{"compound": "intermetallic ScZnGa2", "space_group": "P4/mmm", "method": "DFT (r2SCAN)", "EFG asymmetry parameter η at the Ga site": 0.28, "abs(C_Q) for Ga [MHz]": 28.3, "max. NQR freq. (Ga) [MHz]": 14.3}
{"compound": "intermetallic HfIr4Zn2Ga", "space_group": "P4/mmm", "method": "DFT (r2SCAN)", "EFG asymmetry parameter η at the Hf site": 0.00, "principal component of the electric field gradient at the gallium site [×10²¹ V/m²]": 0.20, "EFG asymmetry parameter η at the Ga site": 0.00}
{"compound": "intermetallic MgMnGa2", "space_group": "P4/mmm", "method": "DFT (r2SCAN)", "EFG asymmetry parameter η at the Ga site": 0.00, "abs(C_Q) for Ga [MHz]": 19.2, "max. NQR freq. (Ga) [MHz]": 9.59}
{"compound": "CdSc2S4", "space_group": "Fd-3m", "method": "DFT (r2SCAN)", "EFG asymmetry parameter η at the S site": 0.00, "abs(C_Q) for S [MHz]": 7.70, "max. NQR freq. (S) [MHz]": 3.85}
{"compound": "lanthanum iridium silicide La2IrSi3", "space_group": "P6/mmm", "method": "DFT (r2SCAN)", "EFG asymmetry parameter η at the Si site": 1}